DFT-PBEsol gives Y2Co2O5 (P42/m) a lattice parameter a of 6.185 Å, a c-axis length of 5.272 Å, a density of 6.185 g/cm^3 and an average nearest-neighbor distance of 1.986 Å.

DFT (r2SCAN) predicts that Mg3ZnO4 (P-43m, No. 215) has a zinc 3d occupation number per atom of 10, a band center ε_3d − E_VBM of occupied Zn states of -3.81 eV, an oxygen 2p occupation number per atom of 5.5 and a band center ε_2p − E_VBM of occupied O states of -1.57 eV.

DFT (r2SCAN) gives Ca8Ag2In (Cm, No. 8) a stiffness matrix element C11 of 35.3 GPa, a stiffness matrix element C12 of 18.4 GPa, a stiffness matrix element C13 of 18.3 GPa, a stiffness matrix element C22 of 46.2 GPa, a stiffness matrix element C23 of 20.2 GPa and a stiffness matrix element C33 of 37.9 GPa.

DFT (r2SCAN) predicts that YBiO2S (P3m1, No. 156) has a G of 54.6 GPa, a Young's modulus of 141 GPa, a Poisson's ratio (μ) of 0.29, a density of 6.88 g/cm^3, a bulk modulus of elasticity of 114 GPa and an AU of 0.15.

r²SCAN+rVV10 shifted to the HSE06 gap gives CuH2P2O7 (C2/c, No. 15) a threshold energy for direct absorption of 1 per micrometer of 4.56 eV, a theoretical onset energy in excess of the band gap Eg of 0.02 eV, a threshold energy for direct absorption of 10 per micrometer of 4.61 eV, a direct absorption coefficient at 589 nm of 0.00 per μm and a photovoltaic efficiency limit of a 0.5 μm film from direct optical transitions of 0.0 %.

DFT (r2SCAN) gives Sc4AuC2S (P-6m2, No. 187) a Fermi-level DOS projected onto Sc 3d orbitals (per eV per Sc atom) of 0.41, a Fermi-level DOS projected onto Au 5d orbitals (per eV per Au atom) of 0.034, a Fermi-level DOS projected onto C 2p orbitals (per eV per C atom) of 0.056 and a Fermi-level DOS projected onto S 3p orbitals (per eV per S atom) of 0.017.

r²SCAN+rVV10 shifted to the HSE06 gap gives Cs2SiCl6 (Fm-3m, No. 225) a static refractive index n(0) of 1.72, an electronic dielectric constant of 2.97, a 589 nm refractive index of 1.74, a V-number of 50, a threshold energy for direct absorption of 1 per micrometer of 5.13 eV and a theoretical onset energy in excess of the band gap Eg of 0.51 eV.

DFT (r2SCAN) predicts that Sc2Ni17C3 (R-3m, No. 166) has a Fermi-level DOS projected onto Sc 3d orbitals (per eV per Sc atom) of 0.37, a Fermi-level DOS projected onto Ni 3d orbitals (per eV per Ni atom) of 0.82 and a Fermi-level DOS projected onto C 2p orbitals (per eV per C atom) of 0.29.

hybrid DFT (HSE06) gives ZrTi4Se8 (R-3m, No. 166) a largest sphere-integrated Ti moment magnitude of 0.72 μB.

r²SCAN+rVV10 with HSE06 band edges gives a film of TiN(100) on PbZrO3(011), lattice match 2 (remark: this method failed a lab check: a barrier's change between two metals on one substrate) an Ec − EF at the interface of 0.407 eV and an EF − Ev at the interface of 3.13 eV.

hybrid DFT (HSE06) predicts that CaNb4O11 (P6322, No. 182) has an electronic dielectric constant of 5.03, an index of refraction of 2.24, a linear birefringence of 0.062, a sub-bandgap reflectance of 0.147 and an electronic polarizability volume of 28.3 Å³ per formula unit.

r²SCAN+rVV10 predicts that GdI2 (R3m) has a hole eff. mass (ab plane) of 0.55 m0 and a hole effective mass along c of 0.77 m0.

r²SCAN with HSE06 band edges predicts that a substitutional tantalum impurity at the silicon site in disilicon dinitride oxide (Cmc21, No. 36) has a zero-phonon line for hole capture in charge state 0 of 3.85 eV, a relaxation energy E_rel (hole capture, initial charge 0) of 1.03 eV, an average phonon energy for hole capture in charge state 0 of 96 meV, a Huang–Rhys factor (lower bound) for hole capture in the 0 charge state of 10.6, a ΔEb (classical, nonradiative hole capture, q = 0) of 1.94 eV and a luminescence band maximum for radiative capture of a hole by the defect with charge 0 of 2.82 eV.

r²SCAN+rVV10 gives R-3m YOF(0001) on P42/mnm TiO2(110) an ideal work of separation (W_sep) of 0.73 J/m2, a shortest film–substrate distance of 1.93 Å and a dipole-induced potential shift at the interface of -0.91 eV.

DFT (r2SCAN) predicts that Ca2YIn2 (Pnma, No. 62) has a DOS at the Fermi level of 0.55 per eV per atom.

DFT (r2SCAN) gives WAlSi (P3212, No. 153) an imaginary part of the interband dielectric function at 3 eV of 14 and an imaginary part of the interband dielectric function at 5 eV of 22.